Calculated properties

r2SCAN gives monoclinic Mg3Ag4Zn2 (C2/m, no. 12) a hyperbolic spectral bandwidth Δ(ħω) of 0.00 eV and a mean imaginary part of the interband dielectric function from 800 to 2500 nm of 14.
Experiment gives NaCl·2H2O (P21/c) a density of 1.63 g/cm³ (hydrohalite, specific gravity). r2SCAN+rVV10 gives monoclinic NaCl·2H2O (P2_1/c, no. 14) a rigidity modulus of 8.1 GPa, an E of 21.8 GPa, a Poisson ratio of 0.34, a mass density of 1.72 g cm⁻³, a bulk modulus of 22.4 GPa and a universal anisotropy factor AU of 0.41.
r2SCAN gives CaSiH (R-3m) an E_form of -0.53 eV/atom.
r2SCAN+rVV10 predicts that a Bi2GeTe4 (0001)/Ar (111) stack has a work of separation of 0.12 J/m², a smallest cross-interface atomic separation of 3.95 Å and a dipole potential step across the interface of 0.08 eV.